Computed values

Formula  Space group  Method  Optimally tuned αSR [%]  ⟨r²⟩ − ⟨r⟩² of the Wannier function used for tuning [Å²]
CdCsLaTe3  Cmcm, orthorhombic  an optimally tuned hybrid (PBE-based)  37.2  3.34
BaHfSe3  Pnma  an optimally tuned hybrid (PBE-based)  34.9  2.90